HSE06 + spin-orbit coupling gives CB electrons in Zn3TeS2 (Cc, #9) a thermoelectric power (TEP) at 600 K with doping of 1e+18 per cubic centimetre of -358 uV/K, a thermoelectric power (TEP) at 600 K with doping of 1e+19 per cubic centimetre of -174 uV/K and a thermoelectric power (TEP) at 600 K with doping of 1e+20 per cubic centimetre of -53 uV/K.

r²SCAN + spin-orbit coupling gives hole transport in LiDyS2 (R-3m, #166) a thermoelectric power (TEP) at 600 K with doping of 1e+18 per cubic centimetre of 651 uV/K, a thermoelectric power (TEP) at 600 K with doping of 1e+19 per cubic centimetre of 453 uV/K, a thermoelectric power (TEP) at 600 K with doping of 1e+20 per cubic centimetre of 258 uV/K and a thermoelectric power (TEP) at 600 K with doping of 1e+21 per cubic centimetre of 106 uV/K.

r²SCAN + spin-orbit coupling gives hole transport in CaBi2O6 (P-31m, #162) (remark: The holes are so heavy that they may hop rather than move in bands, which the calculation assumes) a thermoelectric power (TEP) at 600 K with doping of 1e+18 per cubic centimetre of 855 uV/K, a thermoelectric power (TEP) at 600 K with doping of 1e+19 per cubic centimetre of 657 uV/K, a thermoelectric power (TEP) at 600 K with doping of 1e+20 per cubic centimetre of 458 uV/K and a thermoelectric power (TEP) at 600 K with doping of 1e+21 per cubic centimetre of 262 uV/K.

r²SCAN + spin-orbit coupling gives holes in CuScHfSe4 (Imma) (remark: The undoped crystal's own electrons and holes change the coefficient by 10 μV/K or more up to 10¹⁹ per cm³ at 300 K, up to 10²⁰ at 600 K and up to 10²⁰ at 900 K, and the second set's often at heavier doping and lower temperature too. Those values, of which some even have their sign reversed, hang on the gap, and on giving electrons and holes the same relaxation time. r2SCAN usually makes a gap too narrow. HSE06 gives these bands a gap of 0.47 eV) a thermoelectric power (TEP) at 600 K with doping of 1e+18 per cubic centimetre of -1 uV/K, a thermoelectric power (TEP) at 600 K with doping of 1e+19 per cubic centimetre of 40 uV/K, a thermoelectric power (TEP) at 600 K with doping of 1e+20 per cubic centimetre of 158 uV/K and a thermoelectric power (TEP) at 600 K with doping of 1e+21 per cubic centimetre of 78 uV/K.

r²SCAN + spin-orbit coupling gives hole transport in ordered Mg0.5Hg0.5O (R-3m, #166) a thermoelectric power (TEP) at 600 K with doping of 1e+18 per cubic centimetre of 760 uV/K, a thermoelectric power (TEP) at 600 K with doping of 1e+19 per cubic centimetre of 562 uV/K, a thermoelectric power (TEP) at 600 K with doping of 1e+20 per cubic centimetre of 369 uV/K and a thermoelectric power (TEP) at 600 K with doping of 1e+21 per cubic centimetre of 197 uV/K.